Simulation summary

compound; symmetry; case; theory; Debye temperature from elastic wave velocities [K]
PbSbAsO6; No. 149; on the lattice of BaSbAsO6; DFT-r2SCAN; 347.6